Calculated properties

compound & space group & functional & energy above the hull (EAH) [meV atom⁻¹] & cohesive energy per atom [eV/atom] & D(EF) [per eV per atom] & γ_band [mJ/(mol K²)] & mass per unit volume [g/cm^3] & formation energy with SOC [eV/atom] \\
\hline
CaFe4Sn6 & I-42m & r2SCAN & 156 & 3.66 & 0.51 & 13.3 & 7.21 & 0.008 \\